Computed values

Crystal  Symmetry  Theory  Remark  Result
orthorhombic Rb8Pd3Au2O6  Pmmm  r2SCAN  -  volume of the unit cell (Z = 1) 509.4 Å³
tetragonal Zr4CN  I-4m2  PBEsol  -  cell volume 197.5 Å³; number of atoms in the cell 12; volume per atom 16.46 Å³
In2Al2NSb3  Pmm2  PBEsol  -  unit cell volume (Z = 1) 205.6 Å³
hexagonal Cs2Cd3As2Se  P6/mmm  PBE  -  conventional cell volume (8 atoms) 495.6 Å³
rhombohedral ZrSn3S8  R-3m  PBEsol  -  volume of the unit cell (hexagonal axes) 833.4 Å³; number of formula units Z 3
trigonal In2PAs  P3m1  CHGNet 0.3.0 (machine-learned potential)  -  volume of the conventional unit cell (12 atoms) 335.7 Å³
trigonal Hf2NbZr3C3N3  P31m  PBE  -  unit cell volume (Z = 1) 146.4 Å³; volume per atom 12.20 Å³
Y3Mg  Pm-3m  OFR2  -  unit-cell volume 118.1 Å³; number of atoms in the cell 4
orthorhombic Cs2HgBr  Cmcm  r2SCAN+rVV10  -  volume of the conventional unit cell 769.4 Å³; number of atoms in the cell 16
TiCu2  P6/mmm  r2SCAN  -  volume of the conventional unit cell 39.06 Å³; number of atoms in the cell 3
orthorhombic CdHg3S3Se  Amm2  PET-OMat-S+D3(BJ) (machine-learned potential)  -  volume of the unit cell (16 atoms) 425.7 Å³
triclinic Ga27As25N2  P1  HSE06  -  conventional cell volume 1178 Å³; number of atoms in the cell 54
orthorhombic FeCr4F12  Immm  r2SCAN+U  -  cell volume 447.4 Å³; number of formula units Z 2; volume per atom 13.16 Å³
monoclinic In4O3  P21/m  PBE+D3(BJ)  -  unit cell volume (Z = 2) 241.0 Å³; volume per atom 17.21 Å³
cubic PbHfS3  Pm-3m  PET-OMat-S (machine-learned potential)  -  conventional cell volume 122.2 Å³; number of atoms in the cell 5; volume per atom 24.43 Å³
monoclinic BaPbS2  P21/c  r2SCAN+rVV10  -  unit-cell volume (16 atoms) 486.9 Å³; volume per atom 30.43 Å³
cubic LaMgCo4  F-43m  PBE  -  volume of the conventional unit cell 367.2 Å³; number of atoms in the cell 24; volume per atom 15.30 Å³
tetragonal MnZn2SiO5  P4/nmm  PBE+U  -  conventional cell volume (Z = 2) 204.7 Å³
triclinic Mn4FeCr3F20  P-1  r2SCAN+U  -  conventional cell volume 363.4 Å³; number of formula units Z 1; volume per atom 12.98 Å³
C14 TiMn2  -  BEEF-vdW  -  unit cell volume 152.9 Å³; number of atoms in the cell 12; volume per atom 12.74 Å³
hexagonal Y2Mo3N6  P-62m  r2SCAN  -  cell volume 260.5 Å³; number of atoms in the cell 22
GaAl4P2Sb3  R3m  PBEsol  -  conventional cell volume (hexagonal axes, 30 atoms) 762.3 Å³
monoclinic AlInCl6  C2/c  MACE-MPA-0+D3(BJ) (machine-learned potential)  -  cell volume V 798.5 Å³; number of atoms in the cell 32; volume per atom 24.95 Å³
monoclinic LiO (lithium peroxide)  C2/m  LDA  -  cell volume V (8 atoms) 66.63 Å³
tetragonal Li2CaAl2O2N2  P42/m  HSE06  -  volume of the conventional unit cell (Z = 2) 190.1 Å³
orthorhombic FeRu4CoAl6  Amm2  PBEsol  not the ground state  unit cell volume 305.1 Å³; number of atoms in the cell 24
monoclinic Rb2AgCoCl6  C2/m  r2SCAN+U+rVV10  -  unit cell volume (Z = 2) 518.8 Å³
BaMn2O4  P21/m  r2SCAN+U  -  volume of the conventional unit cell (14 atoms) 195.2 Å³
tetragonal SrCaAu4O8  I-4  MACE-MPA-0 (machine-learned potential)  -  conventional cell volume 394.9 Å³; number of atoms in the cell 28; volume per atom 14.10 Å³
monoclinic Nb2RuTe4  C2/m  r2SCAN  -  conventional cell volume 323.9 Å³; number of atoms in the cell 14
Pb3SSeTe  P21/m  PBEsol  -  volume of the conventional unit cell 385.5 Å³; number of atoms in the cell 12
Co2Si  P63/mmc  PBEsol  -  cell volume V (Z = 2) 61.88 Å³